Simulation summary

We ran DFT (r2SCAN) on MgTi3Pt4Ge4 (space group P-43m, No. 215) and found that its unit-cell volume (12 atoms) is 213.7 Å³.
We ran DFT-PBE on wurtzite magnesium telluride and found that its unit cell volume (Z = 2) is 137.9 Å³.